DFT results

Sr4Mg3F14 [P-62m], electrons; HSE06 + spin-orbit coupling; peak thermoelectric power factor per relaxation time at 300 K: 3.1 ×10¹⁰ W/(m K² s); peak thermoelectric power factor per relaxation time at 600 K: 8.5 ×10¹⁰ W/(m K² s); peak thermoelectric power factor per relaxation time at 900 K: 15 ×10¹⁰ W/(m K² s)
InGa2AlAs4 [R3m, rhombohedral]; M08-HX; calculated direct gap Eg,dir: 3.548 eV
NaBCl4 [I-42m, tetragonal]; r2SCAN shifted to the HSE06 gap; direct absorption onset at α = 1 μm⁻¹: 7.82 eV; calculated absorption onset energy minus bandgap: 1.07 eV; direct absorption onset at α = 10 μm⁻¹: 8.27 eV; direct absorption coefficient at 589 nm: 0.00 per μm; ideal solar cell efficiency for a 0.5 μm thick absorber with direct absorption only: 0.0 %
HfZrO4 [Pc], Sc on Hf's site next to Sr on Hf's site, an ordered alloy; hybrid DFT (HSE06) (remark: the host may rearrange around Sc_Hf–Sr_Hf(+2); the host may rearrange around Sr_Hf(+2)); pair binding energy for Sc_Hf[0] + Sr_Hf[2+] -> (Sc_Hf-Sr_Hf)[2+] (> 0 is attractive): 0.49 eV